Simulation summary

HISS gives orthorhombic NbCuCs2Se4 (Fddd, orthorhombic) (at the r2SCAN+rVV10 geometry) a calculated band gap of 2.84 eV.

HSE06 gives orthorhombic IrAl2 (Pmmm, orthorhombic) (same cell size and shape as Al2Cu) a calculated band gap of 0.00 eV.

r²SCAN predicts that orthorhombic GaMg6Si (Amm2, orthorhombic) has a calculated band gap of 0.00 eV.

HSE06 predicts that tetragonal RuGdSr2O6 (I4/m, tetragonal) has a calculated band gap of 2.34 eV.

r2SCAN+rVV10 predicts that K3GaS3 (C2/m) has a calculated band gap of 3.20 eV.

r²SCAN gives rhombohedral PtRh3La2 (R-3m, rhombohedral) a calculated band gap of 0.00 eV.

HSE06 predicts that orthorhombic NbCuLi2S4 (Pmn21, orthorhombic) has a calculated band gap of 2.45 eV.

HSE06 gives tetragonal Au2CdSiS4 (P-4, tetragonal) a calculated band gap of 3.70 eV.